First-principles data

## Fe2P2O7 (space group C2/m)
rMS-RPBEl results
remark: other calculations of this phase find no net moment
total spin moment: 8.00 μB per formula unit

## BeIr2La2 (space group C2/c, No. 15)
r2SCAN meta-GGA results
magnetic moment per formula unit: 0.00 μB

## Co5Ir (space group Cmmm, No. 65)
GGA-PBEsol results
total spin moment per formula unit: 7.93 μB

## AlPd4Li3 (space group Im-3m, No. 229)
GGA-PBEsol results
net moment: 0.00 μB per formula unit

## Fe4ReV (space group F-43m, No. 216)
LDA (VWN) results
remark: another spin order may be lower
net magnetic moment: 3.13 μB per formula unit

## HfPo2O6 (space group P42/mnm, No. 136)
r2SCAN meta-GGA results
net moment: 0.00 μB per formula unit

## La3BiO6 (space group Ibca)
HSE06 hybrid DFT results
total spin moment: 0.00 μB per formula unit

## MnFeGe (space group Pnma)
HSE06 hybrid DFT results
magnetic moment per formula unit: 5.62 μB

## TiAl3-type Pt3V
r2SCAN meta-GGA results
remark: other calculations of this phase find no net moment
magnetic moment per formula unit: 1.05 μB

## AgV2O6 (space group P-1, No. 2)
GGA-PBEsol results
remark: other calculations of this phase find no net moment
total magnetic moment: 1.00 μB per formula unit

## CrCs4SbO5 (space group Cm, No. 8)
PBE+U results
remark: another spin order may be lower
magnetic moment: 3.00 μB/formula unit

## shandite Sn2Co3S2
GGA-PBEsol results
net magnetic moment per formula unit: 0.99 μB